Simulation summary

- Cs1 Cu2 Rb1 S1 Se1 [#38]: PBEsol unit cell volume 390.9 Å³, number of formula units Z 2, volume per atom 32.58 Å³
- monoclinic calcium carbide-II: PBEsol volume of the unit cell 187.2 Å³, number of atoms in the cell 12, volume per atom 15.60 Å³
- N4 Nb1 Ta3 [#8]: PBEsol volume of the unit cell (16 atoms) 167.3 Å³
- CrB-type nickel monoboride: B3LYP unit cell volume (8 atoms) 65.12 Å³
- Zr [Fm-3m]: r2SCAN unit cell volume (4 atoms) 93.32 Å³, volume per atom 23.33 Å³
- Au5In [R32]: PET-OMat-S (machine-learned potential) cell volume (hexagonal axes) 334.1 Å³, number of formula units Z 3
- Al4 O7 Sn1 [#31]: r2SCAN+rVV10 unit-cell volume 318.7 Å³, number of formula units Z 2, volume per atom 13.28 Å³
- Hf1 O8 Ti1 V2 [#6]: PBEsol volume of the unit cell 199.3 Å³, number of formula units Z 1
- O4 Ta1 V1 [#47]: r2SCAN cell volume (12 atoms) 133.4 Å³
- F9 P1 Rb1 Sb1 [#160]: r2SCAN unit cell volume (hexagonal axes) 677.9 Å³, number of atoms in the cell 36
- Ca1 In1 La1 [#156]: r2SCAN volume of the unit cell 194.8 Å³, number of formula units Z 2
- Ca2 O10 Pb1 Si2 Sn1 [#11]: r2SCAN unit cell volume (32 atoms) 428.2 Å³